Calculated properties

When Cm(SO₄)F (Pnma) is calculated with DFT-r2SCAN, the E_above_hull is 0.0 meV per atom, the energy of cohesion is 5.33 eV per atom, the theoretical density is 5.98 g/cm3, the total magnetic moment is 0.00 μB per formula unit and the ΔEf with SOC is -2.608 eV per atom.
We ran DFT-r2SCAN on BaSrMgTeO6 (F-43m) and found that its electron Fröhlich parameter αe is 2.21, its electron polaron binding energy Ep is 126 meV, its polaron-renormalized electron effective mass is 0.59 m_e, its αh is 4.79, its Eb (hole polaron) is 285 meV and its m* (hole polaron) is 7.6 m_e.
When Tl4ScCl7 (C2/m) is calculated with r²SCAN+rVV10, the average Bader charge of Tl is 0.74 e, the average Bader charge of Sc is 2.01 e and the average Bader charge of Cl is -0.71 e.
We ran r²SCAN with HSE06 band edges on a fluorine atom occupying an oxygen lattice site in Li₂GeO₃ (Cmc2₁) (site 8b at 0.15 0.18 0.4) and found that its transition level (+/-) above Ev is 4.04 eV and its transition level (+/-) below Ec is 1.63 eV.